- SnTaV3O12 [R3c, rhombohedral]: r2SCAN (remark: signs depend on the cell's orientation) piezoelectric coefficient e15 0.49 C/m2, piezoelectric coefficient e22 0.27 C/m2, piezoelectric coefficient e31 0.29 C/m2, piezoelectric coefficient e33 0.15 C/m2
- BaLaCuO2(BO3) [P4bm]: r2SCAN and HSE06 (remark: signs depend on the cell's orientation) piezoelectric coefficient e15 0.22 C/m2, piezoelectric coefficient e31 0.15 C/m2, piezoelectric coefficient e33 1.33 C/m2
- C14H20Cl2N2Na2O7S2 [C2, monoclinic]: r2SCAN+rVV10 and r2SCAN (remark: signs depend on the cell's orientation) piezoelectric coefficient e14 0.00 C/m2, piezoelectric coefficient e16 0.02 C/m2, piezoelectric coefficient e21 0.08 C/m2, piezoelectric coefficient e22 -0.02 C/m2, piezoelectric coefficient e23 -0.05 C/m2, piezoelectric coefficient e25 -0.03 C/m2
- Zn2BeO3 [Imm2, orthorhombic]: r2SCAN (remark: signs depend on the cell's orientation) piezoelectric coefficient e15 -0.55 C/m2, piezoelectric coefficient e24 0.78 C/m2, piezoelectric coefficient e31 -0.45 C/m2, piezoelectric coefficient e32 0.62 C/m2, piezoelectric coefficient e33 -0.11 C/m2
- Co5GaS8 [F-43m, cubic]: r2SCAN+U and HSE06 (remark: signs depend on the cell's orientation) piezoelectric coefficient e14 -0.18 C/m2
- Y3CuGeSe7 [P63, hexagonal]: r2SCAN (remark: signs depend on the cell's orientation) piezoelectric coefficient e14 -0.08 C/m2, piezoelectric coefficient e15 -0.29 C/m2, piezoelectric coefficient e31 -0.30 C/m2, piezoelectric coefficient e33 1.52 C/m2
- CuZn3InS5 [P1, triclinic]: r2SCAN (remark: signs depend on the cell's orientation) piezoelectric coefficient e21 0.01 C/m2, piezoelectric coefficient e22 0.00 C/m2, piezoelectric coefficient e23 -0.01 C/m2, piezoelectric coefficient e24 0.00 C/m2, piezoelectric coefficient e25 0.00 C/m2, piezoelectric coefficient e26 -0.11 C/m2
- lithium thioantimonite [Pna21, orthorhombic]: r2SCAN (remark: signs depend on the cell's orientation) piezoelectric coefficient e15 0.02 C/m2, piezoelectric coefficient e24 -0.10 C/m2, piezoelectric coefficient e31 0.17 C/m2, piezoelectric coefficient e32 -0.09 C/m2, piezoelectric coefficient e33 -0.28 C/m2
- ordered Ba1.5Sr0.5Si [Pmc21, orthorhombic]: r2SCAN (remark: signs depend on the cell's orientation) piezoelectric coefficient e15 0.03 C/m2, piezoelectric coefficient e24 -0.14 C/m2, piezoelectric coefficient e31 0.02 C/m2, piezoelectric coefficient e32 -0.22 C/m2, piezoelectric coefficient e33 0.01 C/m2
- ZnCoGeO4 [P4122, tetragonal]: r2SCAN+U and HSE06 (remark: signs depend on the cell's orientation) piezoelectric coefficient e14 -0.02 C/m2
- MgCr2Ge4O12 [C2]: r2SCAN+U and HSE06 (remark: signs depend on the cell's orientation) piezoelectric coefficient e14 0.01 C/m2, piezoelectric coefficient e16 -0.15 C/m2, piezoelectric coefficient e21 -0.33 C/m2, piezoelectric coefficient e22 0.13 C/m2, piezoelectric coefficient e23 0.44 C/m2, piezoelectric coefficient e25 0.05 C/m2
- ordered Sn0.25Ge0.75S [Pm, monoclinic]: r2SCAN+rVV10 and r2SCAN (remark: signs depend on the cell's orientation) piezoelectric coefficient e31 0.17 C/m2, piezoelectric coefficient e32 0.20 C/m2, piezoelectric coefficient e33 0.46 C/m2, piezoelectric coefficient e35 -0.02 C/m2
- aluminum thiophosphate [I-4, tetragonal]: r2SCAN (remark: signs depend on the cell's orientation) piezoelectric coefficient e14 -0.01 C/m2, piezoelectric coefficient e15 0.00 C/m2, piezoelectric coefficient e31 -0.17 C/m2, piezoelectric coefficient e36 -0.18 C/m2
- BaB2Se4 [Cc, monoclinic]: r2SCAN+rVV10 and r2SCAN (remark: signs depend on the cell's orientation) piezoelectric coefficient e31 0.09 C/m2, piezoelectric coefficient e32 -0.12 C/m2, piezoelectric coefficient e33 0.33 C/m2, piezoelectric coefficient e35 0.14 C/m2
- Ag2BeSnSe4 [I-4, tetragonal]: r2SCAN+rVV10 and r2SCAN (remark: signs depend on the cell's orientation) piezoelectric coefficient e14 0.37 C/m2, piezoelectric coefficient e15 0.00 C/m2, piezoelectric coefficient e31 0.03 C/m2, piezoelectric coefficient e36 0.08 C/m2
- Zr2Pt2AlBi [I-42d, tetragonal]: r2SCAN (remark: signs depend on the cell's orientation) piezoelectric coefficient e14 -0.06 C/m2, piezoelectric coefficient e36 0.02 C/m2
- CuNiP2O7 [C2, monoclinic]: r2SCAN+U and HSE06 (remark: signs depend on the cell's orientation) piezoelectric coefficient e14 1.38 C/m2, piezoelectric coefficient e16 0.27 C/m2, piezoelectric coefficient e21 0.26 C/m2, piezoelectric coefficient e22 -0.14 C/m2, piezoelectric coefficient e23 -0.04 C/m2, piezoelectric coefficient e25 -0.10 C/m2
- zinc tin phosphide [P-4m2, tetragonal]: r2SCAN (remark: signs depend on the cell's orientation) piezoelectric coefficient e15 0.02 C/m2, piezoelectric coefficient e31 -0.01 C/m2
- AgZnGaSe3 [Cm, monoclinic]: r2SCAN+rVV10 and r2SCAN (remark: signs depend on the cell's orientation) piezoelectric coefficient e31 -0.02 C/m2, piezoelectric coefficient e32 0.02 C/m2, piezoelectric coefficient e33 -0.08 C/m2, piezoelectric coefficient e35 -0.09 C/m2
- AgGaTeSe [Cc, monoclinic]: r2SCAN+rVV10 and r2SCAN (remark: signs depend on the cell's orientation) piezoelectric coefficient e31 0.05 C/m2, piezoelectric coefficient e32 -0.03 C/m2, piezoelectric coefficient e33 0.00 C/m2, piezoelectric coefficient e35 0.05 C/m2
- YBiO3 [R3c, rhombohedral]: r2SCAN (remark: signs depend on the cell's orientation) piezoelectric coefficient e15 -1.83 C/m2, piezoelectric coefficient e22 -1.61 C/m2, piezoelectric coefficient e31 -3.17 C/m2, piezoelectric coefficient e33 -1.87 C/m2
- AgCuAl2Te4 [I-4, tetragonal]: r2SCAN+rVV10 and r2SCAN (remark: signs depend on the cell's orientation) piezoelectric coefficient e14 -0.04 C/m2, piezoelectric coefficient e15 0.01 C/m2, piezoelectric coefficient e31 0.00 C/m2, piezoelectric coefficient e36 0.01 C/m2
- Ca2YSbO6 [Pc, monoclinic]: r2SCAN (remark: signs depend on the cell's orientation) piezoelectric coefficient e11 0.09 C/m2, piezoelectric coefficient e12 0.24 C/m2, piezoelectric coefficient e13 0.10 C/m2, piezoelectric coefficient e15 0.40 C/m2, piezoelectric coefficient e24 -0.24 C/m2, piezoelectric coefficient e26 0.05 C/m2
- ZrTi2Pt4Sb4 [I-42m]: r2SCAN (remark: signs depend on the cell's orientation) piezoelectric coefficient e14 -0.21 C/m2, piezoelectric coefficient e36 -0.17 C/m2
- Ag2AlSbS4 [P1, triclinic]: r2SCAN (remark: signs depend on the cell's orientation) piezoelectric coefficient e31 -0.11 C/m2, piezoelectric coefficient e32 -0.50 C/m2, piezoelectric coefficient e33 -0.36 C/m2, piezoelectric coefficient e34 -0.43 C/m2, piezoelectric coefficient e35 -0.52 C/m2, piezoelectric coefficient e36 -0.17 C/m2